{"formula": "SrAg2GeS3Se", "sg": "P1, triclinic", "xc": "PBEsol", "unit cell volume [Å³]": 179.6, "number of atoms in the cell": 8}
{"formula": "VSnGe", "sg": "P3212, trigonal", "xc": "HSE06", "unit cell volume (Z = 3) [Å³]": 153.0, "volume per atom [Å³]": 17.00}
{"formula": "B2 MoW", "sg": "Pm-3m, cubic", "xc": "SCAN", "unit cell volume [Å³]": 31.00, "number of formula units Z": 1}
{"formula": "Pb5S3Se2", "sg": "Imm2, orthorhombic", "xc": "PBE", "cell volume [Å³]": 566.1, "number of atoms in the cell": 20}
{"formula": "cadmium metastannate", "sg": "Pnma, orthorhombic", "xc": "PBEsol", "cell volume [Å³]": 242.5, "number of atoms in the cell": 20}
{"formula": "MoIr3", "sg": "P63/mmc", "xc": "PBEsol", "volume of the unit cell [Å³]": 113.9, "number of formula units Z": 2}
{"formula": "cinnabar (HgS)", "sg": "P3221", "xc": "optPBE-vdW", "unit cell volume (Z = 3) [Å³]": 158.4}
{"formula": "Ru4LiGaGe2", "sg": "P4/mmm, tetragonal", "xc": "vdW-DF3-opt2", "unit cell volume (8 atoms) [Å³]": 105.4}